The point defect As(Al) in amorphous La20Al20O60 (at.%) (mean over sites) was studied in r²SCAN (remark: the same calculation in HSE06 failed its lab check; a learned potential made the glass), where its (+/2+) double donor level above the valence band equals 2.16 eV, its (0/+) donor level above the valence band equals 0.71 eV, its (-/0) acceptor level above the valence band equals 3.38 eV and its (0/2+) transition level above the valence band equals 1.44 eV.